r2SCAN run on Hf3Cu2Zn4 [C2/m] finished: ΔE_hull = 51 meV per atom, cohesive energy (E_coh) = 3.86 eV/atom, DOS at the Fermi level = 0.75 per eV per atom, bare electronic specific heat coefficient γ = 15.84 mJ/(mol K²), crystallographic density Dx = 10.66 g/cm^3, formation energy with SOC = -0.215 eV/atom
r2SCAN run on tetragonal perovskite SrNbO3 [I4/mcm] finished: ΔE_hull = 1 meV per atom, cohesive energy (E_coh) = 6.44 eV/atom, DOS at the Fermi level = 0.25 per eV per atom, bare electronic specific heat coefficient γ = 2.90 mJ/(mol K²), crystallographic density Dx = 5.79 g/cm^3
r2SCAN run on ScMgAu2Si2 [P-6m2] finished: ΔE_hull = 0.0 meV per atom, cohesive energy (E_coh) = 4.27 eV/atom, DOS at the Fermi level = 0.30 per eV per atom, bare electronic specific heat coefficient γ = 4.26 mJ/(mol K²), crystallographic density Dx = 8.22 g/cm^3, formation energy with SOC = -0.643 eV/atom
r2SCAN run on YSc5Ru4 [P4/mmm] finished: ΔE_hull = 51 meV per atom, cohesive energy (E_coh) = 5.42 eV/atom, DOS at the Fermi level = 0.70 per eV per atom, bare electronic specific heat coefficient γ = 16.4 mJ/(mol K²), crystallographic density Dx = 6.35 g/cm^3
r2SCAN run on Ca3Pd2 [R-3] finished: ΔE_hull = 0.0 meV per atom, cohesive energy (E_coh) = 3.51 eV/atom, DOS at the Fermi level = 0.37 per eV per atom, bare electronic specific heat coefficient γ = 4.40 mJ/(mol K²), crystallographic density Dx = 4.28 g/cm^3
r2SCAN run on Mg6Zn5Al [Cmmm] finished: ΔE_hull = 69 meV per atom, cohesive energy (E_coh) = 1.81 eV/atom, DOS at the Fermi level = 0.31 per eV per atom, bare electronic specific heat coefficient γ = 8.9 mJ/(mol K²), crystallographic density Dx = 3.91 g/cm^3
r2SCAN run on Ni2In with Au substituted for 5 of the 16 Ni atoms and Pb for 1 of the 8 In atoms finished: relative volume of formation = -13.3 %, ΔHf = -0.0460 eV/atom, ΔE vs. competing phases = 0.101 eV/atom
r2SCAN run on Sc6CoGa2 [P-62m] finished: ΔE_hull = 53 meV per atom, cohesive energy (E_coh) = 4.25 eV/atom, DOS at the Fermi level = 0.54 per eV per atom, bare electronic specific heat coefficient γ = 11.43 mJ/(mol K²), crystallographic density Dx = 4.24 g/cm^3
PET-OMAD-S (machine-learned potential) run on MgPbSSe [R3m] finished: softest optical mode frequency at q = 0 (negative if unstable) = 72.27 cm-1, mean coefficient of linear thermal expansion at T = 300 K = 18.50 ppm/K, CTE perpendicular to c at 300 K = 27.78 ppm/K, linear thermal expansion coefficient parallel to the c axis at 300 K = -0.061 ppm/K, Grüneisen γ(300 K) = 1.869, Cp at 300 K = 98.48 J/(mol K)
r2SCAN run on CoCr2Se3S [Cm] finished: vibrational entropy at 50 K = 16.1 J/(mol K), vibrational entropy at 100 K = 63.7 J/(mol K), vibrational entropy at 200 K = 151.2 J/(mol K), vibrational entropy at 298 K = 213.5 J/(mol K), vibrational entropy at 600 K = 330.4 J/(mol K), vibrational entropy at 1000 K = 418.6 J/(mol K)
r2SCAN run on Cs2TiOF4 [Cmcm] finished: vibrational entropy at 50 K = 56.0 J/(mol K), vibrational entropy at 100 K = 122.4 J/(mol K), vibrational entropy at 200 K = 216.8 J/(mol K), vibrational entropy at 298 K = 281.6 J/(mol K), vibrational entropy at 600 K = 409.6 J/(mol K), vibrational entropy at 1000 K = 508.8 J/(mol K)
r2SCAN run on LaYIr2B2N2 [P4mm] finished: ΔE_hull = 20 meV per atom, cohesive energy (E_coh) = 6.78 eV/atom, DOS at the Fermi level = 0.21 per eV per atom, bare electronic specific heat coefficient γ = 3.92 mJ/(mol K²), crystallographic density Dx = 10.11 g/cm^3, formation energy with SOC = -1.244 eV/atom